DFT results

With rVV10, we obtain for TiTe3 [P21/m, No. 11] an electronic density of states near the Fermi level (within about 0.4 eV) of 0.417 states/eV per atom, a G_Hill of 12.33 GPa, a modulus of elasticity (Hill average) of 32.94 GPa, a highest Gamma-point phonon wavenumber of the calculated cell of 237.6 1/cm and a νH of 0.336.
Calculations on Co2PdNi3 [P3m1, No. 156] with GGA-PBEsol yield an electronic density of states near the Fermi level (within about 0.4 eV) of 1.290 states/eV per atom, a spin polarisation near the Fermi level of -65.72 % and a maximum site-projected spin moment of 1.768 μ_B.